Calculated properties

RbPb2CeCl8 (P2/m) was studied in r²SCAN+U, where its distance to the convex hull equals 65 meV atom⁻¹ and its mass density equals 3.74 g/cm³.

Within r²SCAN+rVV10, Ti25.4Ta6.8O67.8 glass (remark: a learned potential made the glass) is found to have a harmonic vibrational heat capacity per unit mass at 100 K of 0.190 J g⁻¹ K⁻¹, a harmonic vibrational heat capacity per unit mass at 150 K of 0.304 J g⁻¹ K⁻¹, a harmonic vibrational heat capacity per unit mass at 200 K of 0.396 J g⁻¹ K⁻¹, a harmonic vibrational heat capacity per unit mass at 250 K of 0.465 J g⁻¹ K⁻¹, a harmonic vibrational heat capacity per unit mass at 300 K of 0.517 J g⁻¹ K⁻¹ and a harmonic vibrational heat capacity per unit mass at 400 K of 0.584 J g⁻¹ K⁻¹.

monoclinic CoIr2Te6 (C2/m, #12) was studied in r²SCAN (remark: metallic, and in good metals electrons carry most of the heat), where its B/G equals 1.61, its longitudinal wave speed cL equals 3.96 km s⁻¹, its transverse elastic wave velocity vt equals 2.31 km s⁻¹, its mean sound speed equals 2.56 km s⁻¹, its Debye temp. equals 266 K and its lower limit of lattice thermal conductivity equals 0.58 W/(m·K).

orthorhombic Cs2CuMnS4 (Fddd, #70) was studied in r²SCAN+rVV10, where its distance to the convex hull equals 25 meV atom⁻¹, its cohesive energy of the solid equals 3.67 eV per atom and its mass density equals 3.80 g/cm³.

tetragonal CrOF3 (P4_1, #76) was studied in r²SCAN+U, where its shortest Cr–O distance equals 1.52 angstrom and its shortest Cr–F distance equals 1.74 angstrom.

Within r²SCAN+rVV10, La3GaN (Pm-3m) is found to have an avg. Bader charge (La) of 1.25 e, an avg. Bader charge (Ga) of -1.89 e and an avg. Bader charge (N) of -1.86 e.

Within r²SCAN+rVV10 with HSE06 band edges, the point defect O_i in triclinic Te2O3F2 (P-1, #2) (in the growth that favours it most) is found to have a ΔEf(q = +2) with the Fermi energy at the VBM of -0.01 eV and a ΔEf(q = -1) with the Fermi energy at the VBM of 5.32 eV.

Within r²SCAN+U, rhombohedral BaNiMo2O8 (R-3, #148) is found to have an in-plane electron effective mass m*ab of 7.8 m0 and an effective mass of electrons along the crystallographic c axis of 11 m0.

rhombohedral Sr3Au2In7 (R-3m, #166) was studied in r²SCAN, where its N(EF) with SOC equals 0.41 per eV per atom.

tetragonal ErB2C2 (P4/mbm, #127) was studied in r²SCAN+SOC (remark: The undoped crystal's own electrons and holes change the coefficient by 10 μV/K or more up to 10²¹ per cm³ at 300 K, up to 10²¹ at 600 K and up to 10²¹ at 900 K, and the second set's often at heavier doping and lower temperature too. Those values, of which some even have their sign reversed, hang on the overlap, and on giving electrons and holes the same relaxation time. r2SCAN can close a real gap. In the DFT code and without spin-orbit coupling, HSE06 gives these bands no gap), where its relaxation-time-normalized electrical conductivity of the undoped crystal at 300 K equals 580 ×10¹⁸ per Ω m s, its relaxation-time-normalized electrical conductivity of the undoped crystal at 600 K equals 570 ×10¹⁸ per Ω m s and its relaxation-time-normalized electrical conductivity of the undoped crystal at 900 K equals 570 ×10¹⁸ per Ω m s.

Within r²SCAN, trigonal Na2LiIrBr6 (P-3m1, #164) is found to have a lowest optical phonon frequency at Γ (imaginary shown as negative) of -52.28 cm⁻¹, a mean electronic dielectric constant ε∞ of 3.118, a mean long-wavelength refractive index of 1.766 and a birefringence Δn (ne − no) of -0.047.

Within r²SCAN+rVV10, monoclinic Sc2Cl3 (C2/m, #12) is found to have a me* of 2.90 m0.